Simulation summary

At the r2SCAN meta-GGA level, MgPb2SnTe3S (Pm, No. 6) shows a volume of the unit cell (8 atoms) of 251.1 Å³.
According to GFN1-xTB (tight binding), PbSi5N8 (Pm, No. 6) has a volume of the unit cell of 172.8 Å³, a number of formula units Z of 1 and a volume per atom of 12.34 Å³.
According to DFT (PBEsol), orthorhombic gadolinium(III) fluoride has a volume of the unit cell (16 atoms) of 198.2 Å³.
According to OFR2, BaTlS6I (P-6m2, No. 187) has a volume of the unit cell (9 atoms) of 276.0 Å³.
According to r2SCANh, Hg3ZnSe4 (I-42m, No. 121) has a volume of the unit cell of 439.2 Å³ and a number of atoms in the cell of 16.
According to DFT (PBEsol), Sc2Co3Si (P6_3/mmc, No. 194) has a volume of the unit cell (Z = 2) of 156.9 Å³.
According to PET-MAD-S 1.6 (machine-learned potential), Rb2CaCl2I2 (I4/mmm) has a volume of the unit cell of 538.1 Å³ and a number of atoms in the cell of 14.
At the r2SCAN meta-GGA level, Hf2Pt (Fd-3m) shows a volume of the unit cell (96 atoms) of 1929 Å³ and a volume per atom of 20.09 Å³.
At the DFT (PBEsol) level, AlBAs2 (R3m) shows a volume of the unit cell (hexagonal axes) of 218.0 Å³, a number of atoms in the cell of 12 and a volume per atom of 18.17 Å³.
According to PBE+D3(BJ), In2SeS (Cm) has a volume of the unit cell of 222.1 Å³ and a number of formula units Z of 2.
At the r2SCAN+rVV10 level, Cr2CuAs2 (Cmcm) shows a volume of the unit cell of 1226 Å³ and a number of formula units Z of 16.
At the r2SCAN+rVV10 level, Cs3La2PuSe6 (C2/m, No. 12) shows a volume of the unit cell of 841.4 Å³ and a number of atoms in the cell of 24.
According to r2SCAN meta-GGA, Pd3Si4 (R-3m, No. 166) has a volume of the unit cell (hexagonal axes) of 330.9 Å³, a number of formula units Z of 3 and a volume per atom of 15.76 Å³.
According to HSE06 hybrid DFT, TaZrMo2P4 (Amm2, No. 38) has a volume of the unit cell of 247.3 Å³ and a number of atoms in the cell of 16.
According to r2SCAN+U, Li4MnNbW2O12 (P1, No. 1) has a volume of the unit cell of 204.2 Å³ and a number of atoms in the cell of 20.
At the PET-MAD-S 1.6 (machine-learned potential) level, KInTe2 (I4/mcm) shows a volume of the unit cell (16 atoms) of 560.6 Å³.
According to r2SCAN meta-GGA, K2AgCeBr6 (Fm-3m, No. 225) has a volume of the unit cell (40 atoms) of 1472 Å³.
At the MS1 level, ZnRh2NiC (P4/mmm, No. 123) shows a volume of the unit cell (5 atoms) of 59.75 Å³ and a volume per atom of 11.95 Å³.
According to r2SCAN+rVV10, BaZrO(TeO3)2 (Ama2, No. 40) has a volume of the unit cell (Z = 4) of 677.6 Å³ and a volume per atom of 15.40 Å³.
At the r2SCAN meta-GGA level, Zn2NCl (Pna2_1, No. 33) shows a volume of the unit cell (Z = 4) of 271.0 Å³.
According to r2SCAN meta-GGA, low-temperature orthorhombic sodium cyanide (Pmmn, No. 59) has a volume of the unit cell (6 atoms) of 94.37 Å³.
At the Stillinger-Weber (force field) level, Hg4Zn2S3Te3 (Pm, No. 6) shows a volume of the unit cell (Z = 1) of 325.5 Å³.
At the DFT (PBE) level, CoAsP (P21) shows a volume of the unit cell (12 atoms) of 173.4 Å³.
According to r2SCAN+rVV10, ZrSnSe4 (Cmc2_1, No. 36) has a volume of the unit cell of 637.4 Å³ and a number of atoms in the cell of 24.